Calculated properties

r²SCAN gives La$_2$Ru$_2$In (Immm) an energy above hull of 73 meV/atom, a cohesive energy of 4.90 eV/atom, a states at Fermi level of 0.87 per eV per atom, an unenhanced Sommerfeld coefficient of 10.25 mJ/(mol K²) and a density of 8.34 g/cm³.
r²SCAN predicts that AgAu$_7$Ga$_2$ (I4/mmm) has an energy above hull of 27 meV/atom, a cohesive energy of 3.34 eV/atom, a states at Fermi level of 0.31 per eV per atom, an unenhanced Sommerfeld coefficient of 7.3 mJ/(mol K²), a density of 14.81 g/cm³ and a formation energy with spin-orbit coupling of -0.090 eV/atom.
r²SCAN predicts that MoFe$_6$Al$_5$ (Immm) has an energy above hull of 116 meV/atom, a cohesive energy of 4.44 eV/atom, a states at Fermi level of 0.56 per eV per atom, an unenhanced Sommerfeld coefficient of 16.0 mJ/(mol K²) and a density of 6.18 g/cm³.
r²SCAN predicts that Ti$_2$Pt$_2$Au (P4/mbm) has an energy above hull of 53 meV/atom, a cohesive energy of 5.65 eV/atom, a states at Fermi level of 0.70 per eV per atom, an unenhanced Sommerfeld coefficient of 8.25 mJ/(mol K²), a density of 13.87 g/cm³ and a formation energy with spin-orbit coupling of -0.817 eV/atom.
r²SCAN predicts that MgAg$_4$ (I4/m) has an energy above hull of 2 meV/atom, a cohesive energy of 2.74 eV/atom, a states at Fermi level of 0.27 per eV per atom, an unenhanced Sommerfeld coefficient of 3.20 mJ/(mol K²) and a density of 8.69 g/cm³.
r²SCAN gives NbAl (P4/mmm) an energy above hull of 54 meV/atom, a cohesive energy of 5.36 eV/atom, a states at Fermi level of 0.51 per eV per atom, an unenhanced Sommerfeld coefficient of 2.40 mJ/(mol K²) and a density of 5.96 g/cm³.
r²SCAN gives Pt5Sn (C2/m) an energy above hull of 36 meV/atom, a cohesive energy of 5.50 eV/atom, a states at Fermi level of 0.81 per eV per atom, an unenhanced Sommerfeld coefficient of 11.46 mJ/(mol K²), a density of 18.96 g/cm³ and a formation energy with spin-orbit coupling of -0.198 eV/atom.
r²SCAN predicts that La$_2$Co$_3$Sn$_5$ (Ibam) has an energy above hull of 79 meV/atom, a cohesive energy of 4.20 eV/atom, a states at Fermi level of 0.54 per eV per atom, an unenhanced Sommerfeld coefficient of 12.8 mJ/(mol K²), a density of 7.92 g/cm³ and a formation energy with spin-orbit coupling of -0.370 eV/atom.
r²SCAN gives WFe$_2$B (Cmcm) an energy above hull of 61 meV/atom, a cohesive energy of 6.05 eV/atom, a states at Fermi level of 0.42 per eV per atom, an unenhanced Sommerfeld coefficient of 3.96 mJ/(mol K²), a density of 11.96 g/cm³ and a formation energy with spin-orbit coupling of -0.166 eV/atom.
r²SCAN gives Sc$_6$Co$_2$Te (Immm) an energy above hull of 86 meV/atom, a cohesive energy of 4.35 eV/atom, a states at Fermi level of 0.68 per eV per atom, an unenhanced Sommerfeld coefficient of 14.40 mJ/(mol K²), a density of 4.63 g/cm³ and a formation energy with spin-orbit coupling of -0.356 eV/atom.
r²SCAN predicts that Ti2TaFe3 (P4/mmm) has an energy above hull of 31 meV/atom, a cohesive energy of 5.38 eV/atom, a states at Fermi level of 0.49 per eV per atom, an unenhanced Sommerfeld coefficient of 6.96 mJ/(mol K²), a density of 9.09 g/cm³ and a formation energy with spin-orbit coupling of -0.161 eV/atom.
r²SCAN gives TiMo5 (C2/m) an energy above hull of 2 meV/atom, a cohesive energy of 5.59 eV/atom, a states at Fermi level of 0.53 per eV per atom, an unenhanced Sommerfeld coefficient of 7.50 mJ/(mol K²) and a density of 9.36 g/cm³.
r²SCAN predicts that Y$_3$Ga$_9$Al$_2$ (Immm) has an energy above hull of 31 meV/atom, a cohesive energy of 3.69 eV/atom, a states at Fermi level of 0.24 per eV per atom, an unenhanced Sommerfeld coefficient of 8.0 mJ/(mol K²) and a density of 6.00 g/cm³.
r²SCAN gives TaNbFe$_2$B$_2$ (Amm2) an energy above hull of 48 meV/atom, a cohesive energy of 6.55 eV/atom, a states at Fermi level of 0.30 per eV per atom, an unenhanced Sommerfeld coefficient of 4.26 mJ/(mol K²), a density of 9.80 g/cm³ and a formation energy with spin-orbit coupling of -0.535 eV/atom.
r²SCAN predicts that NiAl$_5$ (I4/mcm) has an energy above hull of 26 meV/atom, a cohesive energy of 4.02 eV/atom, a states at Fermi level of 0.23 per eV per atom, an unenhanced Sommerfeld coefficient of 3.24 mJ/(mol K²) and a density of 3.46 g/cm³.
r²SCAN gives LaCoNi (Imma) an energy above hull of 77 meV/atom, a cohesive energy of 4.54 eV/atom, a states at Fermi level of 0.61 per eV per atom, an unenhanced Sommerfeld coefficient of 4.29 mJ/(mol K²) and a density of 7.28 g/cm³.
r²SCAN gives Ti3Fe2 (P4/mmm) an energy above hull of 26 meV/atom, a cohesive energy of 4.83 eV/atom, a states at Fermi level of 0.51 per eV per atom, an unenhanced Sommerfeld coefficient of 6.00 mJ/(mol K²) and a density of 6.26 g/cm³.
r²SCAN+rVV10 gives Cu$_3$Bi (P$\bar{3}$m1) an energy above hull of 113 meV/atom, a cohesive energy of 3.62 eV/atom, a states at Fermi level of 0.40 per eV per atom, an unenhanced Sommerfeld coefficient of 3.76 mJ/(mol K²), a density of 9.86 g/cm³ and a formation energy with spin-orbit coupling of 0.125 eV/atom.
r²SCAN predicts that IrSi$_{64}$ (P$\bar{4}$3m) has an energy above hull of 59 meV/atom, a cohesive energy of 4.67 eV/atom, a states at Fermi level of 0.12 per eV per atom, an unenhanced Sommerfeld coefficient of 18.2 mJ/(mol K²), a density of 2.55 g/cm³ and a formation energy with spin-orbit coupling of 0.032 eV/atom.
r²SCAN gives BaCaLa$_2$Pt (P4/mmm) an energy above hull of 83 meV/atom, a cohesive energy of 4.01 eV/atom, a states at Fermi level of 0.93 per eV per atom, an unenhanced Sommerfeld coefficient of 10.95 mJ/(mol K²), a density of 5.40 g/cm³ and a formation energy with spin-orbit coupling of -0.461 eV/atom.
r²SCAN+rVV10 predicts that ordered Zr$_{0.5}$Ti$_{0.5}$Te$_2$ (P2/m) has an energy above hull of 15 meV/atom, a cohesive energy of 4.41 eV/atom, a states at Fermi level of 0.33 per eV per atom, an unenhanced Sommerfeld coefficient of 2.34 mJ/(mol K²), a density of 6.18 g/cm³ and a formation energy with spin-orbit coupling of -0.925 eV/atom.
r²SCAN gives SrRh$_4$In$_2$Ge$_4$ (I$\bar{4}$2m) an energy above hull of 3 meV/atom, a cohesive energy of 4.61 eV/atom, a states at Fermi level of 0.17 per eV per atom, an unenhanced Sommerfeld coefficient of 4.4 mJ/(mol K²) and a density of 8.09 g/cm³.
r²SCAN predicts that Mg7Ag (Fm-3m) has an energy above hull of 62 meV/atom, a cohesive energy of 1.86 eV/atom, a states at Fermi level of 0.46 per eV per atom, an unenhanced Sommerfeld coefficient of 8.72 mJ/(mol K²) and a density of 2.71 g/cm³.
r²SCAN predicts that CaAgAu$_4$ (F$\bar{4}$3m) has an energy above hull of 12 meV/atom, a cohesive energy of 3.54 eV/atom, a states at Fermi level of 0.29 per eV per atom, an unenhanced Sommerfeld coefficient of 4.08 mJ/(mol K²), a density of 13.08 g/cm³ and a formation energy with spin-orbit coupling of -0.447 eV/atom.